Computed values

When amorphous Si57Al26Zr11B6 oxynitride with 45% N is calculated with r²SCAN+rVV10 (remark: a learned potential made the glass), the c_v (harmonic, 500 K) is 0.881 J/(g K) and the c_v (harmonic, 600 K) is 0.938 J/(g K).